[HSE06] As1 Ba2 N1 Zn1 (100) surface [P2_1/m], BaN termination above Ba, from the bulk band edges: surface electron affinity = 0.92 eV
[r2SCAN+rVV10] Ir1 La1 Sb2 [Cmmm]: bulk modulus = 96 GPa
[r2SCAN] Al4 Ca2 Co1 Ge2 [I4/mmm]: volume = 18.8 Å³/atom
[r2SCAN+U] B4 Ce1 Cl1 H2 O8 [Cc]: energy above hull = 0.0 meV/atom, density = 3.36 g/cm³
[PET-OMAD-S (machine-learned potential)] Nb1 Ti5 [P-62m]: lowest optical phonon at the zone centre (negative if imaginary) = 97.78 cm⁻¹
[r2SCAN] TiZn2Sn [P4/mmm]: energy of formation = -0.21 eV/atom
[r2SCAN+U] cobalt(III) phosphate (CoPO4) [Pnma], at T = 600 K: lattice thermal conductivity within one 100 nm grain (a) = 3.0 W/(m K), lattice thermal conductivity within one 100 nm grain (b) = 2.6 W/(m K), lattice thermal conductivity within one 100 nm grain (c) = 2.9 W/(m K)
[r2SCAN] AgAl3O5 [P-1]: density = 4.97 g/cm³, energy above competing phases = 37 meV/atom, cohesive energy = 5.87 eV/atom
[r2SCAN] Ge2 Hf1 Rh3 [P6_3/mmc]: theoretical band gap = 0.00 eV
[PBEsol] Sc2AgMg [Cmcm]: energy of formation = -0.16 eV/atom
[r2SCAN+rVV10] Br6 H1 Os1 Rb1 [P1]: sizes of spin moments (with spin-orbit coupling, Os) = 1.10 μB
[r2SCAN] As1 Fe1 P1 [P2_1/c]: shear modulus = 145 GPa, Young's modulus = 338 GPa, Poisson ratio = 0.16, density = 6.51 g/cm³, hydrostatic bulk modulus = 165 GPa, universal anisotropy index = 0.44
[r2SCAN+SOC] As2 Au1 Ge1 [I-42d]: density of states within about 0.4 eV of the Fermi level = 0.404 states/eV per atom
[r2SCAN] Ni2 Pt1 [Pnma]: magnetisation = 0.61 T, spin polarisation at Fermi level = -57 %
[r2SCAN+rVV10 with HSE06 band edges] SrRuO3(100) [Pnma] contact to Cu3TaSe4(110) [P-43m] (remark: this method failed a lab check: a barrier's change between two metals on one substrate): electron barrier = 1.81 eV, hole barrier = 0.59 eV
[r2SCAN+rVV10] Ba1 Br8 In2 Pa1 [P2/m]: hole mass (along c) = 46 m_e
[mBEEF] Ti2Fe2Ir4CoNi3Ga4 [Fmm2]: net moment = 0.44 μB/atom
[r2SCAN] magnesium cobalt sulfide (MgCo2S4) [Fd-3m]: rms displacement along one axis at 298 K (Mg) = 0.086 Å, rms displacement along one axis at 298 K (Co) = 0.067 Å, rms displacement along one axis at 298 K (S) = 0.076 Å
[r2SCAN+rVV10] CdPSe3/arsenene bilayer: binding energy = 12.39 meV/Å², spacing = 3.606 Å, interface dipole = -0.063 eV
[r2SCAN+rVV10] amorphous Sn37Zn32Al31 oxide (remark: a learned potential made the glass): density = 5.382 g/cm³, Young's modulus = 128.569 GPa, mean coordination of the cations = 5.081, mean bond length = 1.978 Å, formation energy = -2.151 eV/atom
[r2SCAN+rVV10] ScBO3(10-14) [R-3c]/MgF2(100) [P4_2/mnm] stack: work of separation = 1.02 J/m², shortest distance across = 2.02 Å, interface dipole = -0.03 eV
[r2SCAN+rVV10] Im-3m Cs(111) on R-3c Cr2O3(0001): shortest distance across = 2.73 Å, interface dipole = -0.48 eV
[r2SCAN] As2 Mg2 Pd3 [C2/m]: electrons per atom (filled shells, Pd 4d) = 9.4, band centre from the Fermi level (filled shells, Pd 4d) = -3.38 eV, electrons per atom (filled shells, As 4s) = 1.7, band centre from the Fermi level (filled shells, As 4s) = -11.50 eV, electrons per atom (filled shells, As 4p) = 4.0, band centre from the Fermi level (filled shells, As 4p) = -3.89 eV
[r2SCAN] Ga6 Rh4 Y1 [P-6m2], Fe incorporated on the Rh sublattice (FeRh) (10-fold site), 1-in-12 replacement: density of states within about 0.4 eV of the Fermi level = 0.423 states/eV per atom